Simulation summary

formula, method, lowest principal value of ρe-ph at 300 K from the r2SCAN functional [μΩ-cm], resistivity ratio of the least conductive to the most conductive direction at the r2SCAN level, "electrical resistivity due to phonon scattering at 77 K, calculated with Ziman's formula and the r2SCAN functional [μΩ-cm]", phonon-limited (1/ρ)(dρ/dT) at T = 300 K [% per K], Drude mean free time of electrons at 300 K from the r2SCAN functional [fs], unscreened plasma frequency ωp from the r²SCAN functional [eV]
211 MAX phase AlCV2, DFT (r2SCAN), 13.72, 4.52, 1.08, 0.46, 15.6, 4.11